Simulation summary

Calculations on monoclinic La$_3$Fe$_2$C$_6$ (P2$_1$/m) with r2SCAN meta-GGA yield a formation energy of -0.22 eV/atom.
With r²SCAN+rVV10, we obtain for monoclinic IrTeI (P2$_1$/m) an electron effective mass of 0.42 m_e.